When monoclinic Ag₂ZnSnTeS₃ (Cm) is calculated with r2SCAN+rVV10, the maximum phonon frequency is 351 1/cm, the highest zone-centre LO frequency is 351 1/cm, the average phonon frequency ⟨ω⟩ is 160 1/cm, the Θ<sub>D</sub> from the first moment of the phonon DOS is 306 K, the width of the widest forbidden frequency range between phonon bands is 15 1/cm and the zero-point energy correction is 29.7 meV per atom.